First-principles data

hybrid DFT (HSE06) predicts that the AlAs(110) [F-43m]/InGaP$_2$(112) [P-4m2] [zincblende (110)] heterojunction, fit 4 (remark: this method missed its lab check) has a valence-band offset (AlAs minus InGaP$_2$) of -0.13 eV and a conduction-band offset (AlAs minus InGaP$_2$) of 0.05 eV.
r2SCAN+rVV10 with HSE06 band edges predicts that the ZnS(110) [F-43m]/KNdS$_2$(10-14) [R-3m] heterojunction (remark: 4f levels left out) has a valence-band offset (ZnS minus KNdS$_2$) of -0.142 eV and a conduction-band offset (ZnS minus KNdS$_2$) of 0.190 eV.
r2SCAN+rVV10 with HSE06 band edges gives the CdCl$_2$(0001) [R-3m]/ZnO(0001)A [P6$_3$mc] heterojunction a valence-band offset (CdCl$_2$ minus ZnO) of -1.80 eV and a conduction-band offset (CdCl$_2$ minus ZnO) of 0.538 eV.
r2SCAN+rVV10 with HSE06 band edges gives the SrZrO$_3$(100) [Pm-3m]/MgO(100) [Fm-3m] heterojunction a valence-band offset (SrZrO$_3$ minus MgO) of 0.0365 eV and a conduction-band offset (SrZrO$_3$ minus MgO) of -1.81 eV.